DFT results

[r2SCAN+DMFT at 600 K with a fixed double counting] MnCo5Ga4 (R-3m), double counting: fixed, bands: r2scan, kelvin: 600: relative change in ρ at one-tenth of the assumed scattering rate = 36 %, electronic contribution to the thermal conductivity of the paramagnetic phase at 600 K (DMFT) = 10.0 W/(m K)
[r2SCAN+DMFT at 600 K with a fixed double counting] HfMn3 (P3m1): relative change in ρ at one-tenth of the assumed scattering rate = 10 %, DMFT power factor in the paramagnetic state at 600 K = 0.3 μW/(cm K²), electronic contribution to the thermal conductivity of the paramagnetic phase at 600 K (DMFT) = 11.2 W/(m K)
[r2SCAN+DMFT at 600 K with a fixed double counting] CaDy3CrMn3B16 (Pm), double counting: fixed, bands: r2scan, kelvin: 600: relative change in ρ at one-tenth of the assumed scattering rate = 38 %, electronic contribution to the thermal conductivity of the paramagnetic phase at 600 K (DMFT) = 3.9 W/(m K)